Simulation summary

We ran r2SCAN meta-GGA on La5Ag4Au (space group P4/mmm) and found that its energy above the convex hull is 19 meV per atom, its energy of cohesion is 3.83 eV/atom, its D(E_F) is 0.77 per eV per atom, its unrenormalized Sommerfeld coefficient γ_0 is 18.1 mJ/(mol K²), its ρ is 7.96 g cm⁻³ and its formation energy with SOC is -0.382 eV/atom.

When LaPdAsO (space group P4/nmm) is calculated with r2SCAN meta-GGA, the energy above the convex hull is 0.0 meV per atom, the energy of cohesion is 5.50 eV/atom, the D(E_F) is 0.37 per eV per atom, the unrenormalized Sommerfeld coefficient γ_0 is 3.44 mJ/(mol K²) and the ρ is 7.45 g cm⁻³.

When Ba2Ga3Ge (space group Pmm2) is calculated with r2SCAN meta-GGA, the energy above the convex hull is 6 meV per atom, the energy of cohesion is 3.38 eV/atom, the D(E_F) is 0.45 per eV per atom, the unrenormalized Sommerfeld coefficient γ_0 is 6.30 mJ/(mol K²) and the ρ is 5.44 g cm⁻³.

We ran r2SCAN meta-GGA on Sc3MgN (space group Pm-3m) and found that its energy above the convex hull is 0.0 meV per atom, its energy of cohesion is 4.62 eV/atom, its D(E_F) is 0.77 per eV per atom, its unrenormalized Sommerfeld coefficient γ_0 is 9.15 mJ/(mol K²) and its ρ is 3.13 g cm⁻³.

As measured, Re2P (Pnma) has a density of 16.4 g/cm³ (C23 type, X-ray density, X-ray powder diffraction). When Re2P (space group Pnma) is calculated with r2SCAN meta-GGA, the energy above the convex hull is 0.0 meV per atom, the energy of cohesion is 6.46 eV/atom, the D(E_F) is 0.42 per eV per atom, the unrenormalized Sommerfeld coefficient γ_0 is 2.97 mJ/(mol K²), the ρ is 16.37 g cm⁻³ and the formation energy with SOC is -0.270 eV/atom.

We ran r2SCAN meta-GGA on ScAg7Zn5 (space group Imm2) and found that its energy above the convex hull is 27 meV per atom, its energy of cohesion is 2.52 eV/atom, its D(E_F) is 0.40 per eV per atom, its unrenormalized Sommerfeld coefficient γ_0 is 12.2 mJ/(mol K²) and its ρ is 8.72 g cm⁻³.

When Zr2ZnGa (space group P4/mmm) is calculated with r2SCAN meta-GGA, the energy above the convex hull is 78 meV per atom, the energy of cohesion is 4.37 eV/atom, the D(E_F) is 0.77 per eV per atom, the unrenormalized Sommerfeld coefficient γ_0 is 7.24 mJ/(mol K²) and the ρ is 7.13 g cm⁻³.

When MoOF2 (space group Immm) is calculated with r2SCAN+U+rVV10, the energy above the convex hull is 86 meV per atom, the D(E_F) is 0.10 per eV per atom, the unrenormalized Sommerfeld coefficient γ_0 is 0.96 mJ/(mol K²) and the ρ is 4.81 g cm⁻³.

We ran r2SCAN+rVV10 on CsCdAmTe3 (space group Cmcm) and found that its energy above the convex hull is 2 meV per atom, its energy of cohesion is 3.20 eV/atom, its D(E_F) is 0.43 per eV per atom, its unrenormalized Sommerfeld coefficient γ_0 is 6.12 mJ/(mol K²), its ρ is 6.37 g cm⁻³ and its formation energy with SOC is -1.173 eV/atom.

When LaPdPtGe2 (space group P4/nmm) is calculated with r2SCAN meta-GGA, the energy above the convex hull is 0.0 meV per atom, the energy of cohesion is 5.29 eV/atom, the D(E_F) is 0.50 per eV per atom, the unrenormalized Sommerfeld coefficient γ_0 is 5.90 mJ/(mol K²), the ρ is 9.99 g cm⁻³ and the formation energy with SOC is -0.986 eV/atom.

When Yb3Zn11 (space group Immm) is calculated with r2SCAN meta-GGA, the energy above the convex hull is 0.0 meV per atom, the energy of cohesion is 1.92 eV/atom, the D(E_F) is 0.56 per eV per atom, the unrenormalized Sommerfeld coefficient γ_0 is 18.3 mJ/(mol K²), the ρ is 8.42 g cm⁻³ and the formation energy with SOC is -0.336 eV/atom.

When Sc2MgPt (space group P4/mmm) is calculated with r2SCAN meta-GGA, the energy above the convex hull is 79 meV per atom, the energy of cohesion is 4.57 eV/atom, the D(E_F) is 0.54 per eV per atom, the unrenormalized Sommerfeld coefficient γ_0 is 5.12 mJ/(mol K²), the ρ is 6.36 g cm⁻³ and the formation energy with SOC is -0.697 eV/atom.

We ran r2SCAN meta-GGA on Ag4ZnIn (space group C2/m) and found that its energy above the convex hull is 30 meV per atom, its energy of cohesion is 2.58 eV/atom, its D(E_F) is 0.22 per eV per atom, its unrenormalized Sommerfeld coefficient γ_0 is 3.12 mJ/(mol K²) and its ρ is 9.64 g cm⁻³.

When Tl3PuBr8 (space group C222) is calculated with r2SCAN+rVV10, the energy above the convex hull is 99 meV per atom, the energy of cohesion is 2.97 eV/atom, the D(E_F) is 0.46 per eV per atom, the unrenormalized Sommerfeld coefficient γ_0 is 13.1 mJ/(mol K²), the ρ is 5.69 g cm⁻³ and the formation energy with SOC is -1.059 eV/atom.

When Sc6Co5Cu (space group Immm) is calculated with r2SCAN meta-GGA, the energy above the convex hull is 3 meV per atom, the energy of cohesion is 4.60 eV/atom, the D(E_F) is 0.40 per eV per atom, the unrenormalized Sommerfeld coefficient γ_0 is 11.2 mJ/(mol K²) and the ρ is 5.48 g cm⁻³.

We ran r2SCAN meta-GGA on BaSrHg4 (space group P6/mmm) and found that its energy above the convex hull is 0.0 meV per atom, its energy of cohesion is 1.52 eV/atom, its D(E_F) is 0.73 per eV per atom, its unrenormalized Sommerfeld coefficient γ_0 is 10.38 mJ/(mol K²), its ρ is 9.30 g cm⁻³ and its formation energy with SOC is -0.631 eV/atom.